| formula | symmetry | functional | mean hole effective mass mh* [m_0] |
|---|---|---|---|
| LaY3S6 | P21/m | r²SCAN+rVV10, without spin-orbit coupling, averaged at 300 K, over all directions | 0.701 |
| Mg2GeSiN4 | I-4 | r²SCAN, averaged at 300 K, over all directions | 2.13 |